DFT results

Calculations on Magnéli phase Ti6O11 with r2SCAN+U yield a total spin moment per formula unit of 0.00 μB.
With r2SCAN+rVV10, we obtain for NbCo2Pt [#123] a magnetic moment of 0.94 μB/formula unit.
With r2SCAN+rVV10, we obtain for HgCdTeSe [#160] a net magnetic moment of 0.00 μB per formula unit.
Calculations on CoPt3Pd4 [#12] with r2SCAN+rVV10 yield a magnetic moment of 4.42 μB/formula unit.
Calculations on SmSF [P4/nmm] with DFT-r2SCAN (remark: 4f moments left out) yield a net magnetic moment of 0.00 μB per formula unit.
With r2SCAN+rVV10, we obtain for NdCuOTe [P4/nmm] (remark: 4f moments left out) a total spin moment of 0.00 μB/formula unit.
With DFT-r2SCAN, we obtain for GaSi3C3N [#6] a magnetic moment of 0.00 μB per formula unit.
With DFT-PBE, we obtain for B2 MnRh (remark: other calculations of this phase find no net moment) a net moment of 4.06 μB per formula unit.
Calculations on CuCr2Se4 [Fd-3m] with DFT-r2SCAN yield a magnetic moment of 5.26 μB/formula unit.
Calculations on MnFePt2Ni8 [#12] with DFT-r2SCAN (remark: another spin order may be lower) yield a total magnetic moment of 13.66 μB/formula unit.
Calculations on Ag3AsSe3 [R3c] with r2SCAN+rVV10 yield a magnetic moment per formula unit of 0.00 μB.
Calculations on Fe2OS [#156] with DFT-PBEsol (remark: not the ground state; doubtful) yield a magnetic moment of 0.98 μB per formula unit.
With DFT-PBE, we obtain for MnFeF6 [#14] a net magnetic moment per formula unit of 1.00 μB.
With DFT-r2SCAN, we obtain for Na2HfH6 [#189] a magnetic moment of 0.00 μB/formula unit.
With DFT-r2SCAN, we obtain for HfZrN2 [#194] a magnetic moment of 0.00 μB per formula unit.
With DFT-PBE, we obtain for ScFeSi [#62] a total magnetic moment of 0.02 μB/formula unit.
With r2SCAN+rVV10, we obtain for Hf2CO2 [P21/m] a magnetic moment per formula unit of 0.00 μB.
With r2SCAN+U, we obtain for BaCoInO4 [#4] a magnetic moment per formula unit of 0.00 μB.
With DFT-HSE06, we obtain for CrGaF6 [#148] a magnetic moment of 3.00 μB per formula unit.
With DFT-r2SCAN, we obtain for HfNbMnCo [#216] a total magnetic moment per formula unit of 1.17 μB.
With DFT-r2SCAN, we obtain for Hf8N5 [P-4m2] a net moment per formula unit of 0.00 μB.
Calculations on 5H-CaAlSi [P-6m2] with DFT-r2SCAN yield a magnetic moment of 0.00 μB/formula unit.
Calculations on SnP7 [P-3] with DFT-r2SCAN yield a total spin moment per formula unit of 0.00 μB.
With mTASK, we obtain for Ni4Ag5 [#139] (remark: another spin order may be lower) a magnetic moment of 2.53 μB/formula unit.
With DFT-r2SCAN, we obtain for LaSmAl2O6 [#31] (remark: 4f moments left out) a total magnetic moment per formula unit of 0.00 μB.
Calculations on Zr5MoN6 [C2/m] with DFT-r2SCAN yield a magnetic moment of 0.00 μB/formula unit.
With r2SCAN+rVV10, we obtain for Ag2Al2Te3Se [#5] a net moment of 0.00 μB per formula unit.
With r2SCAN+rVV10, we obtain for (H3O)3(NO2)(NO3)4 [#173] a total magnetic moment of 0.00 μB per formula unit.
Calculations on MnCdAl2 [#139] with DFT-PBEsol (remark: not the ground state) yield a magnetic moment of 1.23 μB per formula unit.
Calculations on V2Pt6B [#225] with DFT (LDA) (remark: another spin order may be lower) yield a magnetic moment of 4.98 μB/formula unit.
With DFT-r2SCAN, we obtain for KSc2AsTe2 [#164] a net moment of 0.00 μB per formula unit.
Calculations on MnFeNi2 [Pmmm] with LDA (VWN) (remark: another spin order may be lower) yield a net magnetic moment of 7.22 μB per formula unit.